Calculated properties

| Formula | Space group | Functional | Permittivity at 633 nm (ε1) | Permittivity at 633 nm (ε2) |
|---|---|---|---|---|
| Ca₂Rh₃Bi | R3̄m, rhombohedral | r2SCAN meta-GGA | -10 | 14 |
| Pa₂BeB₁₀ | Pbam, orthorhombic | r2SCAN meta-GGA | 2.6 | 11 |
| Y₈NiSe₃S₄ | R3̄m, rhombohedral | r2SCAN meta-GGA | -1.9 | 5.6 |
| NiAs-type NiBi | P63/mmc | r2SCAN meta-GGA | -7.2 | 16 |
| DyCr₂Ge₂ | I4/mmm, tetragonal | r2SCAN meta-GGA | 15 | 22 |
| CaNi₂Zn₉ | P6/mmm, hexagonal | r2SCAN meta-GGA | -0.56 | 21 |
| La4BiAsTe2 | P2/m | r²SCAN+rVV10 | 8.3 | 4.6 |
| MgZrRuIr | F-43m | r2SCAN meta-GGA | -5.9 | 16 |
| CaMgAuIn | Cmc2₁, orthorhombic | r2SCAN meta-GGA | -0.93 | 18 |
| Zr₂GaC MAX phase | - | r2SCAN meta-GGA | 1.8 | 17 |
| CaIr₆Al₁₂ | R3̄m, rhombohedral | r2SCAN meta-GGA | 6.3 | 11 |
| La3Rh2Ag2Ge4 | Immm | r2SCAN meta-GGA | 3.6 | 14 |
| Y3CuGe3 | C2/m | r2SCAN meta-GGA | 6.9 | 18 |
| Hf5Rh3 | P4/mmm | r2SCAN meta-GGA | 0.21 | 20 |
| TiPd₄Cu | C2/m, monoclinic | r2SCAN meta-GGA | 4.7 | 34 |
| La₁₀Bi₃Te₃ | P6̄2m, hexagonal | r²SCAN+rVV10 | -0.43 | 8.3 |